Q: What does r²SCAN + spin-orbit coupling give for ordered Sn₀.₂₅Ge₀.₇₅Br₂ (space group R3̄m, no. 166)?
A: The valence spin splitting is 0.00 meV, the valence spin splitting coefficient α is 0.00 eV Å, the conduction spin splitting is 0.00 meV and the conduction spin splitting coefficient α is 0.00 eV Å.

Q: What does r²SCAN + spin-orbit coupling give for TiSnO₃ (space group P2₁/m, no. 11)?
A: The valence spin splitting is 0.00 meV, the valence spin splitting coefficient α is 0.00 eV Å, the conduction spin splitting is 0.00 meV and the conduction spin splitting coefficient α is 0.00 eV Å.

Task: estimate the r²SCAN + spin-orbit coupling result for Ag₃CuS₂ (space group I4₁/a, no. 88).
Answer: valence spin splitting 0.00 meV, valence spin splitting coefficient α 0.00 eV Å, conduction spin splitting 0.00 meV and conduction spin splitting coefficient α 0.00 eV Å

Task: estimate the r²SCAN + spin-orbit coupling result for Rb₆UMo₄O₁₈ (space group C2/c, no. 15).
Answer: valence spin splitting 0.00 meV, valence spin splitting coefficient α 0.00 eV Å, conduction spin splitting 0.00 meV and conduction spin splitting coefficient α 0.00 eV Å

Q: What does r²SCAN + spin-orbit coupling give for CsGa₃S₅ (space group P2₁/c, no. 14)?
A: The valence spin splitting is 0.00 meV, the valence spin splitting coefficient α is 0.00 eV Å, the conduction spin splitting is 0.00 meV and the conduction spin splitting coefficient α is 0.00 eV Å.

Task: estimate the r²SCAN + spin-orbit coupling result for C₂₀H₂₈N₂O₄ (space group P1̄, no. 2).
Answer: valence spin splitting 0.00 meV, valence spin splitting coefficient α 0.00 eV Å, conduction spin splitting 0.00 meV and conduction spin splitting coefficient α 0.00 eV Å

Q: What does r²SCAN + spin-orbit coupling give for C3H6K2N10O4 (space group P-1)?
A: The valence spin splitting is 0.00 meV, the valence spin splitting coefficient α is 0.00 eV Å, the conduction spin splitting is 0.00 meV and the conduction spin splitting coefficient α is 0.00 eV Å.

Task: estimate the r²SCAN + spin-orbit coupling result for C₁₄H₁₅N₅S₂ (space group P1̄, no. 2).
Answer: valence spin splitting 0.00 meV, valence spin splitting coefficient α 0.00 eV Å, conduction spin splitting 0.00 meV and conduction spin splitting coefficient α 0.00 eV Å

Q: What does r²SCAN + spin-orbit coupling give for Sr(SH)2·2H2O (space group C2/m)?
A: The valence spin splitting is 0.00 meV, the valence spin splitting coefficient α is 0.00 eV Å, the conduction spin splitting is 0.00 meV and the conduction spin splitting coefficient α is 0.00 eV Å.

Q: What does r²SCAN + spin-orbit coupling give for AuSBr (space group P2₁/c, no. 14)?
A: The valence spin splitting is 0.00 meV, the valence spin splitting coefficient α is 0.00 eV Å, the conduction spin splitting is 0.00 meV and the conduction spin splitting coefficient α is 0.00 eV Å.

Task: estimate the r²SCAN + spin-orbit coupling result for CsNaPb2Cl6 (space group R3).
Answer: valence spin splitting 0.00 meV, valence spin splitting coefficient α 0.15 eV Å, conduction spin splitting 380 meV and conduction spin splitting coefficient α 1.7 eV Å

Q: What does r²SCAN + spin-orbit coupling give for Cd₂AsCl₂ (space group P2₁/c, no. 14)?
A: The valence spin splitting is 0.00 meV, the valence spin splitting coefficient α is 0.00 eV Å, the conduction spin splitting is 0.00 meV and the conduction spin splitting coefficient α is 0.00 eV Å.